CdSSnTe (space group R3m)
functional: PBEsol
conventional cell volume (hexagonal axes): 1205 Å³
number of atoms in the cell: 48
volume per atom: 25.11 Å³

ScBiO3 (space group Cc)
functional: PBEsol
conventional cell volume (Z = 8): 539.1 Å³

intermetallic AgCuAl$_{2}$ (space group P6$_{3}$mc)
functional: HSE12s
conventional cell volume: 125.3 Å³
number of formula units Z: 2

Ca2Ir2Ga (space group Immm)
functional: r2SCAN
conventional cell volume (Z = 2): 204.7 Å³

lithium aluminum oxide LiAlO$_{2}$ (space group R$\bar{3}$m)
functional: PBEsol+D3
conventional cell volume (hexagonal axes): 117.1 Å³
number of atoms in the cell: 12

K2NH5 (space group Cm)
functional: LDA
conventional cell volume: 223.0 Å³
number of formula units Z: 2

NbOF (space group P-1)
functional: r2SCAN
conventional cell volume (Z = 12): 498.6 Å³

CCsNS (space group Pnma)
functional: r2SCAN
conventional cell volume: 427.4 Å³
number of atoms in the cell: 16

nickel indium nitride Ni$_{6}$In$_{2}$N (space group P4/mmm)
functional: r2SCAN
conventional cell volume (Z = 1): 107.5 Å³
volume per atom: 11.94 Å³

intermetallic MoNi$_{2}$ (space group P6/mmm)
functional: PBEsol
conventional cell volume (3 atoms): 35.56 Å³

ScIrFeB2 (space group I-4m2)
functional: MACE-MPA-0 (machine-learned potential)
conventional cell volume: 113.6 Å³
number of formula units Z: 2

gold bromide AuBr$_{2}$ (space group P$\bar{1}$)
functional: r²SCAN+rVV10
conventional cell volume: 339.2 Å³
number of atoms in the cell: 12
volume per atom: 28.27 Å³

lithium silver aluminum selenide LiAgAl$_{2}$Se$_{4}$ (space group I$\bar{4}$2m)
functional: r2SCAN
conventional cell volume: 379.4 Å³
number of atoms in the cell: 16

BiGe$_{2}$Sb$_{3}$Te$_{8}$ (space group Pm)
functional: MACE-MPA-0 (machine-learned potential)
conventional cell volume: 432.4 Å³
number of formula units Z: 1

magnesium cadmium zinc telluride MgCdZn$_{2}$Te$_{4}$ (space group I$\bar{4}$)
functional: r²SCAN+rVV10
conventional cell volume: 498.2 Å³
number of formula units Z: 2

Er2B4C (space group Immm)
functional: r2SCAN
conventional cell volume: 157.8 Å³
number of atoms in the cell: 14